{"formula": "Cu2TlCsBr4", "sg": "I222", "xc": "DFT (PBEsol)", "cell volume V [Å³]": 532.3, "number of atoms in the cell": 16, "volume per atom [Å³]": 33.27}